Calculated properties

formula  space group  theory  result
K2LiSbS4  No. 121  r2SCAN+rVV10  hole mass (in the ab plane) 1.7 m_e; hole mass (along c) 3.6 m_e
Ni3IrZn4  No. 47  r²SCAN  elastic constant (C44) 52.4 GPa; elastic constant (C55) 127 GPa; elastic constant (C66) 128 GPa
Te2Se  P63/mmc  HSE  calculated band gap with spin-orbit coupling 0.00 eV
KTlMnCl4  P21/m  r2SCAN+U+rVV10  field gradient Vzz (Mn) 1.56 ×10²¹ V/m²; field gradient's asymmetry (Mn) 0.70; quadrupole coupling size (Mn) 12.4 MHz; highest NQR line (Mn) 3.45 MHz